First-principles data

According to an independent-particle absorption spectrum (r2SCAN+rVV10, shifted to HSE06's gap), KCu3Te2 (C2/m) has an optical birefringence at 589 nm of 0.518, a refractive index at 589 nm of 3.47 and a calculated energy of the absorption threshold above the fundamental gap of 0.45 eV.
At the an independent-particle absorption spectrum (r2SCAN, shifted to HSE06's gap) level, Ca2ZnMoN4 (I-4) shows an optical birefringence at 589 nm of 0.020, a refractive index at 589 nm of 2.53 and a calculated energy of the absorption threshold above the fundamental gap of 0.33 eV.